DFT results

[r2SCAN] Mn2TiO6 (space group P42/mnm): volume = 9.6 Å³/atom
[r2SCAN] ScTaMn4 (space group R3m): mean Bader charge (Sc) = 1.48 e, mean Bader charge (Ta) = 0.37 e, mean Bader charge (Mn) = -0.46 e